When monoclinic Au₂CdSiSe₃Te (Cm) is calculated with DFT (r2SCAN), the conventional cell volume (Z = 2) is 424.8 Å³.
When 1T-TaS2 (P-3m1) is calculated with r²SCAN+D3(BJ), the conventional cell volume (3 atoms) is 57.94 Å³.